orthorhombic MoFeC (#43)
functional: DFT (r2SCAN)
volume of the unit cell: 546.7 Å³
number of atoms in the cell: 48

Pb3HgSe4 (R-3m)
functional: DFT-PBE
cell volume V (hexagonal axes): 685.3 Å³
number of formula units Z: 3

1T-ZrSe2
functional: RPBE
remark: it relaxed far from the starting structure
volume of the unit cell: 104.6 Å³
number of formula units Z: 1

orthorhombic IF3 (#36)
functional: r²SCAN+D3(BJ)
remark: doubtful
cell volume (16 atoms): 276.6 Å³